Task: estimate the PET-OMat-S (machine-learned potential) result for Mg<sub>2</sub>SeTe (R-3m).
Answer: conventional cell volume (hexagonal axes) 285.0 Å³ and number of formula units Z 3

Task: estimate the HSE result for Ba2SrAu3O6 (C2/m).
Answer: volume of the unit cell (Z = 2) 532.6 Å³

Q: What does PET-MAD-S 1.6 (machine-learned potential) give for CNa<sub>6</sub>Te (P-6m2)?
A: The cell volume is 200.0 Å³ and the number of atoms in the cell is 8.

Task: estimate the GGA-PBEsol result for Al<sub>2</sub>Cd<sub>3</sub>Se<sub>6</sub> (R3).
Answer: volume of the unit cell (hexagonal axes) 889.2 Å³, number of atoms in the cell 33 and volume per atom 26.95 Å³